Calculated properties

| Formula | Symmetry | Method | Result |
|---|---|---|---|
| Al2AgY5 | I4/mcm | DFT-r2SCAN | volume of the conventional unit cell 869.8 Å³; number of atoms in the cell 32 |
| Sm2BaO3 | P-3m1 | DFT-r2SCAN | cell volume V (6 atoms) 104.7 Å³ |
| PtGe (platinum monogermanide) | P6_3/mmc | PET-OMat-S (machine-learned potential) | cell volume (Z = 2) 70.73 Å³ |
| CuLi3S2 | Ibam | DFT-PBE | unit cell volume 389.8 Å³; number of atoms in the cell 24 |
| Na3YF6 | Fm-3m | SevenNet-0 (machine-learned potential) | unit cell volume (40 atoms) 671.9 Å³ |
| ZnGeN2 (zinc germanium nitride) | P-6m2 | rev-vdW-DF2 | conventional cell volume 52.52 Å³; number of formula units Z 1 |
| AlPdZr | P-62c | DFT-r2SCAN | unit cell volume 318.2 Å³; number of formula units Z 6 |
| Na2CdMnCl6 | R3 | DFT-PBEsol | unit-cell volume (hexagonal axes) 693.7 Å³; number of formula units Z 3 |
| GaMn4C2As | P-6m2 | MACE-MPA-0 (machine-learned potential) | volume of the unit cell 87.94 Å³; number of atoms in the cell 8 |
| PtBr3 | P321 | DFT-r2SCAN | volume of the unit cell (Z = 3) 330.3 Å³ |
| NiW | P4/mmm | OFR2 | unit cell volume 25.97 Å³; number of formula units Z 1 |
| NbKSe2 | P6_3/mmc | DFT-PBEsol | cell volume (Z = 2) 176.8 Å³ |